{"formula": "K₃PO₄·7H₂O", "sg": "P2₁", "xc": "DFT-r2SCAN", "VB1–VB2 splitting [eV]": 0.00}
{"formula": "CsRbSb2O4", "sg": "C2", "xc": "DFT-r2SCAN", "VB1–VB2 splitting [eV]": 0.96}